Calculated properties

KTiTe2(11-23) surface (R-3m, rhombohedral) / r2SCAN / γ_surf: 0.28 J/m²
TiV11Ga3Si(11-1) surface (Cm, monoclinic) / PBEsol / γ_surf: 2.37 J/m²
orthorhombic SmVO3(100) surface, terminated by 2 O over Sm / r2SCAN+U / γ_surf: 1.49 J/m²
Mg3RhCu2(110) surface (P4/mmm, tetragonal), 4.4 Å thick / r2SCAN / γ_surf: 1.22 J/m²
ordered MgTe0.75Se0.25(110) surface (P-43m, cubic) / r2SCAN+rVV10 / γ_surf: 0.49 J/m²
CuCdVO4(010) surface (Cmcm, orthorhombic), terminated by 2 O over Cu / r2SCAN / γ_surf: 0.49 J/m²
SnSe3(10-3) surface (P2_1/m, monoclinic) / r2SCAN+rVV10 / γ_surf: 0.27 J/m²
TaCrAlC(11-20) surface (P-6m2, hexagonal), 6.0 Å thick / HSE12s (remark: doubtful: it includes the strain energy of another functional's geometry) / γ_surf: 2.52 J/m²
ordered In0.5Ga0.5F2(001) surface (Cc, monoclinic) / r2SCAN / γ_surf: 0.39 J/m²
LaPaC2(10-14) surface (R-3m, rhombohedral) / r2SCAN / γ_surf: 0.78 J/m²
MnPd7(041) surface (Cmmm, orthorhombic), terminated by MnPd7 over MnPd7 / r2SCAN / γ_surf: 1.52 J/m²
Sc4Pd3Cu (P4/mmm), (100) surface, ending in half a plane of Sc over Pd3Cu / r2SCAN / γ_surf: 1.82 J/m²
TlCuF3(100) surface (I4/mcm, tetragonal), 11.9 Å thick / HSE12s (remark: doubtful: it includes the strain energy of another functional's geometry) / γ_surf: 0.19 J/m²
SrLaGe4 (I-4m2), (100) surface, 6.7 Å film / PET-OMAD-S (machine-learned potential) / γ_surf: 0.64 J/m²
PtAl4Si(10-10) surface (R-3m, rhombohedral), 7.3 Å thick / optB88-vdW (remark: doubtful: it includes the strain energy of another functional's geometry) / γ_surf: 1.23 J/m²
Y4ZrRh5 (P4/mmm), (105) surface / r2SCAN / γ_surf: 1.41 J/m²
CuMg2InSe4(101) surface (I-42m, tetragonal) / r2SCAN / γ_surf: 0.53 J/m²
K5Pd7Sc5Te19 (Pm), (001) surface / r2SCAN+rVV10 / γ_surf: 0.31 J/m²
Zr4Al2S(101) surface (I-42d, tetragonal) / r2SCAN / γ_surf: 1.60 J/m²
Li3SbNi2O6(010) surface (C2/m, monoclinic), 13.4 Å thick / PBEsol / γ_surf: 1.23 J/m²
V3Se4(12-31) surface (P6_3/m, hexagonal) / PBEsol / γ_surf: 0.75 J/m²
CuAlSi2As4(121) surface (I-4, tetragonal) / r2SCAN / γ_surf: 0.86 J/m²
Heusler Cu2TiIn (Fm-3m), (331) surface / r2SCAN / γ_surf: 1.59 J/m²
FeSeS (P21/c), (12-1) surface, no spin / r2SCAN+rVV10 / γ_surf: 1.24 J/m²